First-principles data

compound; symmetry; case; functional; remark; result; lab value
Au₇InAl₂; I4/mmm, #139; -; r²SCAN; -; "permittivity at 633 nm (ε1) -20; permittivity at 633 nm (ε2) 12"; -
LaCuSnSe3; P21/m; -; r2SCAN+rVV10; -; "nearest neighbours (Cu–Se) 2.46 Å; nearest neighbours (Sn–Se) 2.80 Å; nearest neighbours (La–Se) 3.06 Å"; -
In₄Al₂NAs₅; P3m1, #156; -; r2SCAN+D3(BJ); -; calculated band gap 0.00 eV; -
F-43m ZnS(110) on C2/c ZnSiO3(100); -; -; r2SCAN+rVV10 with HSE06 band edges; -; "valence offset (film less substrate) 2.05 eV; conduction offset (film less substrate) -0.10 eV"; -
Rb₃Ba₂RhO₆; C2/m, #12; -; r²SCAN; -; "energy above hull 50 meV/atom; cohesive energy 4.11 eV/atom; density 5.42 g/cm³"; -
As₄S₄; C2/c, #15; (112)-oriented surface; r2SCAN+rVV10; -; surface energy 0.18 J/m²; -
Pt (111) (Fm-3m)/ZrTe₂ (0001) (P-3m1) interface, lattice match 2; -; -; r2SCAN+rVV10; -; "work of separation 1.27 J/m²; shortest distance across 2.59 Å; contact potential 0.875 eV"; -
2H-WTe2; P63/mmc; at 1 GPa; TM; doubtful; hole mass (harmonic mean over directions) 1.204 m_e; -
Ni₃RuGe₂; Pmc2₁, #26; -; r²SCAN; -; "plasma frequency 2.03 eV; rms Fermi velocity 2.31 ×10⁵ m/s; resistivity times mean free path 29.6 ×10⁻¹⁶ Ω m²; lowest plasma frequency 1.62 eV; highest plasma frequency 2.24 eV; resistivity times mean free path along best axis 23.7 ×10⁻¹⁶ Ω m²"; -
CaScIn; P6₃/mmc, #194; -; r²SCAN; -; "interband ε2 (3 eV) 11; interband ε2 (5 eV) 7.6"; -
PtPb₃Bi; P4₂/mnm, #136; -; r2SCAN+rVV10; -; "field gradient Vzz (Bi) 7.55 ×10²¹ V/m²; quadrupole coupling size (Bi) 77.1 MHz; highest NQR line (Bi) 12.8 MHz"; -
K2ZrSi3O9·H2O; P212121; -; r²SCAN; -; electron effective mass 0.64 electron masses; -
ScHfZr2; R3m; -; r²SCAN; -; "sizes of spin moments (with spin-orbit coupling, Sc) 0.32 μB; net spin moment (with spin-orbit coupling) 0.63 μB per formula unit"; -
Sr₄Pd₄Al; P4₂/n, #86; -; r²SCAN; -; states at the Fermi level 0.51 per eV per atom; -
Tl₃SbS₄; P-1, #2; (1-10)-oriented surface, Tl termination above Tl and S; r2SCAN+rVV10; -; outer atoms move out from slab middle (Tl) -0.23 Å; -
zinc-blende AlSb; -; Sb_Al, in the growth that favours it most; r2SCAN+rVV10 with HSE06 band edges; -; "formation energy with Fermi level at valence band top (charge +2) 0.17 eV; formation energy with Fermi level at valence band top (charge +1) 0.62 eV; formation energy with Fermi level at valence band top (charge 0) 1.52 eV; formation energy with Fermi level at valence band top (charge -1) 3.17 eV; formation energy with Fermi level at valence band top (charge -2) 4.97 eV; formation energy with Fermi level at valence band top (charge -3) 7.10 eV"; -
C₁₃H₁₂AgN₃O₃; P-1, #2; -; r2SCAN+rVV10; -; "elastic constant (C45) -6.2 GPa; elastic constant (C46) -2.5 GPa; elastic constant (C56) 2.1 GPa"; -
NaYB₁₂; Fm-3m, #225; -; r²SCAN; -; "colour CIELAB (L*) 65; colour CIELAB (a*) -4; colour CIELAB (b*) -3; colour CIELAB (C*) 5"; -
Ba₂ScTiS₆; R-3m, #166; -; r²SCAN; -; states at the Fermi level 0.52 per eV per atom; -
TlSbTe₂; R-3m, #166; -; r2SCAN+rVV10; -; "energy above hull 0.0 meV/atom; cohesive energy 2.78 eV/atom; density 7.25 g/cm³; formation energy with spin-orbit coupling -0.209 eV/atom"; density = 7.34 g/cm³ (X-ray density)
TlPbSnBr6; P-31c; -; r2SCAN+rVV10; -; "field gradient Vzz (Br) 21.9 ×10²¹ V/m²; field gradient's asymmetry (Br) 0.91; quadrupole coupling size (Br) 164 MHz; highest NQR line (Br) 92.4 MHz"; -
K₂BaBi₃O₉; P-3m1, #164; -; r²SCAN; -; "density 7.16 g/cm³; energy above competing phases 2 meV/atom; cohesive energy 3.94 eV/atom; states at Fermi level 0.05 per eV per atom"; -
Ti5Al2C3; R-3m; at 600 K; r²SCAN; -; "median free path (heat carriers) 18 nm; median speed (heat carriers) 3.4 km/s; median lifetime (heat carriers) 5.1 ps"; -
Ca₂Ge; Pnma, #62; -; r²SCAN; -; "electron mass (along b) 0.15 m_e; electron mass (along a) 0.68 m_e; electron mass (along c) 0.74 m_e"; -
4H-SnS₂; -; self-trapped hole (STH); r2SCAN+rVV10; -; "trapping energy 0.01 eV; level above valence band 0.50 eV; distortion energy 0.49 eV"; -
Cs2K2CdP2; R-3m; -; PBEsol; without LO-TO splitting; highest zone-center phonon 345 cm⁻¹; -
FrK₂I₃; P-3m1, #164; -; HSE06; -; "calculated least direct gap 4.69 eV; calculated band gap with spin-orbit coupling 4.34 eV; calculated least direct gap with spin-orbit coupling 4.34 eV"; -
CoIn4; I4/mmm; -; MACE-MPA-0 (machine-learned potential); -; elastic Debye temperature 174.1 K; -
BiFe(SeO₃)₃; P2₁2₁2₁, #19; -; r2SCAN+U; -; "mean Bader basin volume (Bi) 18.8 Å³; mean Bader basin volume (Fe) 7.6 Å³; mean Bader basin volume (Se) 16.5 Å³; mean Bader basin volume (O) 15.2 Å³"; -
La2Co2Sn; C2/c; -; r²SCAN; -; "log moment slope with log volume 1.76; hydrostatic bulk modulus 58.1 GPa"; -
ScIn2Al2N5; Cm; -; r²SCAN; -; formation energy -0.99 eV per atom; -
LiCoPO₄; C2/c, #15; at 600 K; r2SCAN+U; -; "lattice thermal conductivity within one 100 nm grain (a) 3.4 W/(m K); lattice thermal conductivity within one 100 nm grain (b) 3.1 W/(m K); lattice thermal conductivity within one 100 nm grain (c) 3.4 W/(m K)"; -